| Formula | Symmetry | Method | Result |
|---|---|---|---|
| Ga2AlP2Sb | I-4m2 | DFT-PBEsol | volume of the unit cell (12 atoms) 273.5 Å³ |
| Ir1 Mo1 Ta2 | Fm-3m, No. 225 | hybrid DFT (HSE06) | volume of the unit cell (Z = 4) 258.2 Å³ |
| Ge5 Pb2 Sn1 | Pmm2, No. 25 | PET-OMat-S (machine-learned potential) | volume of the unit cell 239.9 Å³; number of formula units Z 1 |
| Bi1 Ca1 F1 Zn1 | P4/nmm, No. 129 | optB88-vdW | volume of the unit cell (Z = 2) 167.7 Å³ |
| Ce1 In1 Rh1 | P-62m, No. 189 | SOGGA11 | volume of the unit cell (Z = 3) 197.0 Å³ |
| Cd1 In2 Sc1 | P4/mmm, No. 123 | DFT-PBEsol | volume of the unit cell 84.45 Å³; number of formula units Z 1 |
| H6 K2 Mg1 Zn1 | Fm-3m, No. 225 | hybrid DFT (HSE06) | volume of the unit cell 483.6 Å³; number of formula units Z 4 |
| Co1 Fe3 La4 N4 Sn4 | I-42m, No. 121 | DFT-PBEsol | volume of the unit cell (Z = 2) 569.2 Å³; volume per atom 17.79 Å³ |
| B1 LaP | - | DFT (r2SCAN) | volume of the unit cell 224.0 Å³; number of formula units Z 4; volume per atom 28.00 Å³ |
| As1 Ga2 Lu2 P2 Sb1 | P2, No. 3 | DFT (r2SCAN) | volume of the unit cell 186.2 Å³; number of formula units Z 1; volume per atom 23.28 Å³ |
| half-Heusler LuNiBi | F-43m | r2SCAN+rVV10 | volume of the unit cell 252.6 Å³; number of formula units Z 4 |
| As5 Si7 | P2/m, No. 10 | DFT (r2SCAN) | volume of the unit cell 598.8 Å³; number of formula units Z 2 |
| Ag1 Na2 O1 Rb1 S1 | Pmn21, No. 31 | PBE0+SOC | volume of the unit cell (12 atoms) 293.8 Å³ |
| Au4 Zr1 | I4/m, No. 87 | DFT-PBEsol | volume of the unit cell (10 atoms) 175.3 Å³ |
| Bi1 F5 N2 | Immm, No. 71 | PET-MAD-S 1.6+D3(BJ) (machine-learned potential) | volume of the unit cell 290.9 Å³; number of formula units Z 2 |
| fluorite-type NiSi2 | - | DFT-PBE | volume of the unit cell 161.3 Å³; number of atoms in the cell 12 |